Calculated properties

| formula | space group | functional | result | experiment |
|---|---|---|---|---|
| Cs$_2$Pt$_2$CrS$_4$ | Cmcm, No. 63 | GGA-PBE | density 5.44 g/cm³; energy above competing phases 23 meV/atom; cohesive energy 3.99 eV/atom | - |
| Mg$_5$CdBi$_4$ | R3m, No. 160 | r²SCAN | density 6.10 g/cm³; energy above competing phases 30 meV/atom; cohesive energy 2.12 eV/atom; states at Fermi level 0.08 per eV per atom | - |
| Li$_7$Pt$_2$As$_3$ | P3m1, No. 156 | r²SCAN | density 6.65 g/cm³; cohesive energy 3.30 eV/atom; states at Fermi level 0.22 per eV per atom | - |
| PdAuPb | Pnma, No. 62 | r²SCAN | density 14.06 g/cm³; energy above competing phases 77 meV/atom; cohesive energy 3.56 eV/atom; states at Fermi level 0.35 per eV per atom | - |
| defect chalcopyrite zinc gallium sulfide | - | r2SCAN+rVV10 | density 3.84 g/cm³; energy above competing phases -32 meV/atom; cohesive energy 3.74 eV/atom | density = 3.8 g/cm³ (defect chalcopyrite, structure assignment uncertain) |
| BaZnS$_2$ | Pnma, No. 62 | GGA-PBEsol | density 4.62 g/cm³ | - |
| GdRhO$_3$ | Pnma, No. 62 | r²SCAN | density 8.76 g/cm³; energy above competing phases -57 meV/atom; cohesive energy 5.98 eV/atom | - |
| CaGaGe | P6$_3$/mmc, No. 194 | r2SCAN+rVV10 | density 4.63 g/cm³; energy above competing phases -26 meV/atom; cohesive energy 3.73 eV/atom; states at Fermi level 0.24 per eV per atom | - |